Calculations on tetragonal Cu₃BSe₄ (I4̄2m) with r2SCAN yield a conventional cell volume of 296.5 Å³ and a number of atoms in the cell of 16.

Calculations on trigonal Zn₆Bi₃BrCl₂ (P31m) with PBE+D3(BJ) yield a volume of the unit cell (12 atoms) of 350.2 Å³.

With r2SCAN, we obtain for CrRhSn2 (P-3m1) a cell volume V (80 atoms) of 1538 Å³ and a volume per atom of 19.23 Å³.

Calculations on rhombohedral CsNa₂As (R3̄m) with LDA yield a volume of the unit cell (hexagonal axes, Z = 3) of 366.0 Å³.

Calculations on trigonal Rh₄O₃ (P321) with r2SCAN yield a unit-cell volume (77 atoms) of 890.1 Å³ and a volume per atom of 11.56 Å³.

Calculations on tetragonal Zr₆PtPd (I4/mmm) with MACE-MPA-0 (machine-learned potential) yield a conventional cell volume (Z = 2) of 333.2 Å³.

Calculations on hexagonal Cr₃Ge (P6₃/mmc) with optB86b-vdW yield a unit-cell volume of 97.01 Å³ and a number of atoms in the cell of 8.

With r2SCAN, we obtain for BaSrHfS4 (Cmmm) a unit cell volume (28 atoms) of 748.9 Å³.

Calculations on hexagonal CsSnBi (P6₃mc) with r2SCAN+rVV10 yield a cell volume V (6 atoms) of 256.4 Å³ and a volume per atom of 42.74 Å³.

Calculations on TiMoN2 (P-3m1) with PBEsol yield a conventional cell volume (4 atoms) of 38.45 Å³.

Calculations on trigonal Hg₅ZnSe₂Te₄ (P3m1) with SCAN+rVV10 yield a conventional cell volume of 373.5 Å³, a number of atoms in the cell of 12 and a volume per atom of 31.12 Å³.

Calculations on orthorhombic AgNCO (Cmcm) with rev-vdW-DF2 (remark: doubtful: it relaxed to a cell whose proportions differ from the given one's by over 8%) yield a conventional cell volume of 246.7 Å³ and a number of atoms in the cell of 16.

Calculations on CsCl-type RhZn with AM05 yield a volume of the unit cell of 26.22 Å³, a number of atoms in the cell of 2 and a volume per atom of 13.11 Å³.

Calculations on triclinic Zn₂SnSiSbP₃ (P1) with HSE06 yield a unit cell volume of 182.5 Å³ and a number of formula units Z of 1.

With PBE, we obtain for NaCl-type LiI a cell volume (8 atoms) of 217.9 Å³.

Calculations on tetragonal Ba₂SrLa₂Al₂O₉ (I4/mmm) with r2SCAN yield a conventional cell volume of 457.3 Å³ and a number of formula units Z of 2.